crystal	space group	case	method	remark	electron effective mass m* [m_0]	lab value
La3AcZr4O14 (lanthanum actinium zirconium oxide)	R-3m	-	r2SCAN	-	1.30	-
Ca2LaRuO6 (calcium lanthanum ruthenium oxide)	P-1	-	r2SCAN	-	2.00	-
Co2Ge3O8	C2/m	-	r2SCAN+U	-	0.36	-
β-Li3N	-	[11-20], [1-100] shear strain component = +4.5%	LDA	-	0.32	-
C10H6B2F4N4	C2/m	-	r2SCAN+rVV10	-	3.45	-
NaZr2(PO4)3	R-3c	-	r2SCAN	-	9.20	-
CoSbSe	P213	-	r2SCAN	-	2.20	-
EuBi2O4Cl	P4/mmm	-	r2SCAN	-	21.00	-
NaPb2ScCl8 (sodium lead scandium chloride)	P2/m	-	r2SCAN+rVV10	-	1.50	-
Ba3As2P4O16	C2/c	-	r2SCAN	-	8.90	-
In7S10 (indium sulfide)	R32	-	r2SCAN+rVV10	-	0.31	-
KBaVO4 (potassium barium vanadium oxide)	Pnma	-	r2SCAN	-	15.00	-
BeHCl	Cmc2_1	-	r2SCAN+rVV10	-	0.90	-
Fr2GeB4O9	C2	-	r2SCAN	-	0.49	-
ScAgS2 (scandium silver sulfide)	C2	-	TASK	-	0.72	-
CaPb2PuO6	P21/c	-	r2SCAN	-	10.00	-
ordered CsNaPSe3	C2/m	-	r2SCAN+rVV10	-	0.53	-
ordered Al0.75Ga0.25O	C2	+1% biaxial strain parallel to (001)	vdW-DF3-opt2	doubtful	0.94	-
Nb2O5 (niobium oxide)	P2_1/m	-	r2SCAN+D3(BJ)	doubtful	1.27	Nb2O5 (α): electron mass 4 m_e (oxygen-deficient, n-type, Seebeck effect)
C12H11N2O8V	P2_1/m	-	r2SCAN+rVV10	-	3.30	-
CdSnP2 chalcopyrite	-	+2% biaxial strain parallel to (100)	TASK	-	0.11	unstrained CdSnP2 (I-42d): electron mass 0.035 m_e (density-of-states)
YSbS3	P2_1/m	-	AK13	-	0.77	-
TiGe2C3	P6_3mc	-	PBEsol	-	0.68	-
Pr2Br5	P21/m	-	r2SCAN+rVV10	-	1.90	-
Na2TlSbSe4	I-42m	-	r2SCAN	doubtful	8.38	-
Li2NiNpO6 (lithium nickel neptunium oxide)	P1	-	r2SCAN+U	-	3.90	-
Li3Ce2AgS6	C2/m	-	r2SCAN	-	36.00	-
TlCrMo2O8 (thallium chromium molybdenum oxide)	P-3m1	-	r2SCAN+U	-	2.10	-
C8H20BNaO4	P2_12_12	-	r2SCAN+rVV10	-	1.60	-
Tl2Ag2TeS4	C2/m	-	r2SCAN	-	0.24	-
ZnTi(SO4)3	R3c	-	r2SCAN	-	5.00	-
CdBe7S5Se3	P3m1	-	HSE06	-	0.51	-